Simulation summary

HSE06 with spin–orbit coupling predicts that a GaAs$_{0.3125}$P$_{0.5625}$Sb$_{0.125}$/ZnSe heterostructure grown on Ge(110) has a band offset VBM(first layer) − VBM(second layer) of 0.916 eV, a calculated band gap of the first layer of 1.558 eV and a calculated band gap of the second layer of 2.319 eV.
HSE06 with spin–orbit coupling predicts that a Ge/Al$_{0.375}$In$_{0.625}$P heterostructure grown on GaAs(110) has a band offset VBM(first layer) − VBM(second layer) of 1.16 eV, a calculated band gap of the first layer of 0.711 eV and a calculated band gap of the second layer of 2.08 eV.